Computed values

## LiZnPO4 in I-4, tetragonal, ε_[100] = +1%, uniaxial
r2SCAN results
remark: without LO-TO splitting
highest optical phonon frequency at Γ: 1026 cm⁻¹

## Hg2Cd3S4Se in R3m, rhombohedral, (0001) in-plane biaxial strain of +1%
r2SCAN results
remark: without LO-TO splitting
highest optical phonon frequency at Γ: 286 cm⁻¹